Compound & Space group & Functional & Result \\
\hline
Rb2Y2BiO6 & C2/m & r²SCAN & density-of-states mass of conduction electrons 1.3 m_0; conduction band effective density of states N$_{c}$ at 300 K 3.8e+19 per cm³; energy of the next same-spin conduction band above the lowest conduction band 3.63 eV; exchange splitting between the conduction band minima of the two spin channels 3.53 eV; m$_{h}$ 5.7 m_0; hole density-of-states effective mass 10 m_0 \\
Ba$_{4}$OF$_{6}$ & P4$_{2}$/nmc & r²SCAN & density-of-states mass of conduction electrons 0.59 m_0; conduction band effective density of states N$_{c}$ at 300 K 1.1e+19 per cm³; energy separation between the two lowest conduction bands 0.65 eV; m$_{h}$ 37 m_0; hole density-of-states effective mass 34 m_0; effective density of states at the valence band edge at 300 K 5e+21 per cm³ \\
MnSc3O7 & P21 & r2SCAN+U & density-of-states mass of conduction electrons 20 m_0; conduction band effective density of states N$_{c}$ at 300 K 2.2e+21 per cm³; energy of the next same-spin conduction band above the lowest conduction band 0.00 eV; m$_{h}$ 3.5 m_0; hole density-of-states effective mass 5.1 m_0; effective density of states at the valence band edge at 300 K 2.9e+20 per cm³ \\
SrMn(SeO$_{3}$)$_{2}$ & P2$_{1}$/c & r2SCAN+U & density-of-states mass of conduction electrons 7.5 m_0; conduction band effective density of states N$_{c}$ at 300 K 5.1e+20 per cm³; energy of the next same-spin conduction band above the lowest conduction band 0.00 eV; m$_{h}$ 49 m_0; hole density-of-states effective mass 18 m_0; effective density of states at the valence band edge at 300 K 1.9e+21 per cm³ \\